{"compound": "TlMg10As", "space_group": "Amm2", "method": "SevenNet-l3i5 (machine-learned potential)", "remark": "doubtful: it relaxed to a cell whose proportions differ from the given one's by over 8%", "unit cell volume [Å³]": 542.8, "number of formula units Z": 2}
{"compound": "Bi2PbCd", "space_group": "R-3m", "method": "r²SCAN+rVV10", "unit cell volume (hexagonal axes, Z = 3) [Å³]": 367.9, "volume per atom [Å³]": 30.66}
{"compound": "Rh5Ge3", "space_group": "Pbam", "method": "GGA-PBEsol", "unit cell volume (Z = 2) [Å³]": 221.9}
{"compound": "AgGdMg2", "space_group": "I4/mmm", "method": "MACE-MPA-0 (machine-learned potential)", "unit cell volume (Z = 2) [Å³]": 180.5}
{"compound": "Al2Zr4CN", "space_group": "P-3m1", "method": "GGA-PBEsol", "unit cell volume (Z = 1) [Å³]": 132.4}
{"compound": "L12 Ni3Cr", "method": "PET-OMat-S (machine-learned potential)", "unit cell volume [Å³]": 44.41, "number of atoms in the cell": 4}
{"compound": "Sn4CaO9", "space_group": "C2", "method": "r2SCAN meta-GGA", "unit cell volume [Å³]": 420.8, "number of formula units Z": 2}
{"compound": "Co2Mn3SiO10(OH)2", "space_group": "P2/m", "method": "r²SCAN+rVV10", "unit cell volume [Å³]": 159.4, "number of formula units Z": 1}